First-principles data

| formula | symmetry | system | functional | remark | result |
|---|---|---|---|---|---|
| MgCaSbI | R-3m | - | HSE06+D3 | - | lowest optical phonon at the zone centre (negative if imaginary) 33.69 cm⁻¹ |
| ZrGeTe4 | Cmc21 | Br on Te's site, site 4a at 0 0.22 0.42 | HSE06 | further charges may be stable | transition level above valence band (+1/0) 0.72 eV; transition level below conduction band (+1/0) 0.02 eV |
| In3Ni2Y3 | P-62m | - | r2SCAN | - | reflectance (450 nm) 48 %; reflectance (550 nm) 53 %; reflectance (633 nm) 55 %; reflectance (650 nm) 57 % |
| K2IrNH3Cl5 | Pnma | - | HSE06 | - | theoretical band gap 3.55 eV |